According to r2SCAN+rVV10 with HSE06 band edges, the Si vacancy in HgCu₂SiTe₃Se (space group Cm) (remark: further charges may be stable) has an E(+2/0) - E_VBM of 0.06 eV, an E_CBM - E(+2/0) of 0.65 eV, an E(0/−3) - E_VBM of 0.66 eV and an E_CBM - E(0/−3) of 0.05 eV.
At the r2SCAN meta-GGA level, Sc₄GeS₂ (space group Cmcm) shows a formation energy of -1.5 eV/atom.
At the r2SCAN meta-GGA level, Be₅Pt₃Ti₄ (space group Amm2) shows a formation energy of -0.7 eV/atom.
At the HSE06 hybrid DFT level, rhombohedral HoOF (remark: 4f levels left out) shows a computed smallest valence-to-conduction band separation at the same k-point of 6.77 eV and a computed E_g^SOC of 6.74 eV.